Formula & Space group & Method & Net magnetic moment [μB/formula unit] \\
\hline
Sc2BC2 & I4/mmm & DFT-r2SCAN & 0.00 \\